First-principles data

Crystal, Space group, Functional, Remark, Magnetic moment per formula unit [μB]
CaIrPtO6, P312, SCAN+rVV10, another spin order may be lower, 3.00
RbCdBrCl2, Imma, r2SCAN meta-GGA, -, 0.00
Hg4SF2, C2, r2SCAN+D4, -, 0.00
MnCo5Ga2, I4/mmm, GGA-PBEsol, -, 8.95
CsCuMgTe2, I-4m2, GGA-PBE, -, 0.00
Hg2S2O7, P2, r2SCAN meta-GGA, -, 0.00
Al6Ge, C222, r2SCAN meta-GGA, -, 0.00
KVHFBr2, Pmmm, GGA-PBEsol, another spin order may be lower, 2.00
Mn3TeO8, P2, GGA-PBEsol, another spin order may be lower, 9.00
Cs3BP2, R-3m, r2SCAN+rVV10, -, 0.00
TiNb2Zn6, P6/mmm, r2SCAN meta-GGA, -, 0.10
Li2CaI4, C2/m, r2SCAN+rVV10, -, 0.00